{"formula": "BeAg2GeTe3Se", "sg": "P1", "case": "under biaxial strain of +1.5% in the (001) plane", "xc": "DD-RSH-CAM", "theoretical band-gap energy [eV]": 1.4}
{"formula": "BaZrIr", "sg": "P4/nmm", "xc": "r2SCAN", "bare plasma frequency ωpl [eV]": 2.87, "root-mean-square Fermi velocity [×10⁵ m/s]": 2.96, "ρλ [×10⁻¹⁶ Ω m²]": 19.2, "lowest plasma frequency ωp [eV]": 2.45, "largest intraband plasma frequency [eV]": 3.05, "product of resistivity and electron mean free path along the most favourable axis [×10⁻¹⁶ Ω m²]": 17.4}
{"formula": "C7H12Cl6N6O6", "sg": "C2", "xc": "r²SCAN+rVV10", "elastic constant C46 [GPa]": 4.9}
{"formula": "Ba2AsP", "sg": "Cm", "case": "at 600 K", "xc": "r²SCAN+rVV10", "κL ∥ a (within one 100 nm grain) [W/(m K)]": 1.3, "b-axis lattice thermal conductivity of a single 100 nm grain [W/(m K)]": 1.3, "lattice thermal conductivity κL of an individual 100 nm crystallite along the c axis [W/(m K)]": 0.80}